formula  space group  theory  remark  total spin moment [μB/formula unit]
tetragonal MgF₂ (magnesium fluoride)  P4̄m2  DFT-PBE  -  0.00
calcite-type AlBO₃  -  r²SCAN+rVV10  -  0.00
tetragonal NaYPo₂  I4₁/amd  r²SCAN+rVV10  -  0.00
monoclinic Be₂U₂TiN₅ (beryllium uranium titanium nitride)  C2/m  DFT-r2SCAN  -  4.32
AlNOF4  Cmcm  r²SCAN+rVV10  -  0.00
orthorhombic CoTeBr  Pmmn  vdW-DF  -  0.00
monoclinic NaGdTiGeO₆  Pc  r²SCAN+U  the magnetic order is undecided  7.0
tetragonal Li₄Zn₂GaNbS₈  P4̄2m  DFT-r2SCAN  -  0.00
tetragonal Co-Ag-Al compound CoAgAl₂  P4/mmm  DFT (LDA)  -  0.30
orthorhombic Ni-Tl compound Ni₅Tl  Cmmm  DFT-r2SCAN  another spin order may be lower  2.56
rhombohedral YBiCr₂O₆ (yttrium bismuth chromium oxide)  R3  DFT-r2SCAN  other calculations of this phase find no net moment  6.0
monoclinic CoMnS₃ (cobalt manganese sulfide)  P2₁/m  DFT (LDA)  another spin order may be lower  2.42
hexagonal CeMn₃Rh₃As₄ (cerium manganese rhodium arsenide)  P6̄m2  DFT-r2SCAN  -  0.00
trigonal Ni₉N (nickel nitride)  P312  DFT-r2SCAN  the magnetic order is undecided  4.32
MgMn3As2  P-62m  DFT-r2SCAN  the magnetic order is undecided  2.92
tetragonal AgO (silver oxide)  P4/mmm  DFT-PBE  -  0.4